{"formula": "X1 phase YSO", "case": "T = 300 K", "xc": "r²SCAN", "frequency below which heat is carried in 100 nm grains (50%) [cm-1]": 82, "frequency below which heat is carried in 100 nm grains (90%) [cm-1]": 300}
{"formula": "monoclinic TmPaSe4", "sg": "No. 12", "xc": "r2SCAN+rVV10", "electron mass within layers [m_e]": 4.8, "electron density of states mass [m_e]": 12, "effective density of conduction states at 300 K [per cm³]": 1.1e+21, "distance to the next conduction band [eV]": 0.02, "hole mass [m_e]": 0.69, "hole mass within layers [m_e]": 0.62}
{"formula": "Ga2InPAs2", "sg": "P3m1", "xc": "r²SCAN", "calculated smallest direct gap [eV]": 0.569}
{"formula": "orthorhombic Ba2Y2O5", "sg": "No. 46", "xc": "r²SCAN", "calculated band gap [eV]": 3.11}
{"formula": "1L-MoSe2 on a Mo(110) electrode", "xc": "r2SCAN+rVV10", "unrelaxed work of separation [J/m²]": 1.53, "spacing [Å]": 2.47, "work function of the contact [eV]": 4.77, "change of vacuum level on adding the sheet [eV]": -0.252}
{"formula": "orthorhombic Y3Mg2RhIr2Sn", "sg": "No. 38", "xc": "r²SCAN", "volume [Å³ per atom]": 20.8}
{"formula": "triclinic C13H8BrNO3S", "sg": "No. 2", "xc": "r2SCAN+rVV10", "hole mass (along a) [m_e]": 0.81, "hole mass (at 8° from the normal to the ac plane) [m_e]": 16, "hole mass (at 11° from c) [m_e]": 39}
{"formula": "monoclinic CaSe2O5 (calcium diselenite)", "sg": "No. 15", "xc": "GGA-PBEsol", "lattice constant a [Å]": 8.161, "lattice constant b [Å]": 11.61, "lattice constant c [Å]": 6.008, "density [g/cm³]": 3.652, "mean distance to the nearest neighbour [Å]": 1.780, "β of the conventional cell [°]": 117.4}
{"formula": "cubic SrMnIn3", "sg": "No. 221", "case": "+2% uniaxial deformation along [001]", "xc": "HSE06", "calculated band gap [eV]": 0.00}
{"formula": "cristobalite-type BAsO4", "sg": "I-4", "case": "Mo on As's site, in the growth that favours it most", "xc": "r2SCAN with HSE06 band edges", "formation energy with Fermi level at valence band top (charge +1) [eV]": -2.24, "formation energy with Fermi level at valence band top (charge 0) [eV]": 1.66, "formation energy with Fermi level at valence band top (charge -1) [eV]": 6.31, "formation energy with Fermi level at valence band top (charge -2) [eV]": 11.97}
{"formula": "C13H19NO2", "sg": "P-1", "xc": "r2SCAN+rVV10", "electrons per atom (filled shells, N 2p)": 3.8, "band centre from the valence band top (filled shells, N 2p) [eV]": -6.33}
{"formula": "orthorhombic Ti3Si4", "sg": "No. 63", "xc": "r²SCAN", "resistivity times mean free path along worst axis [×10⁻¹⁶ Ω m²]": 32.4}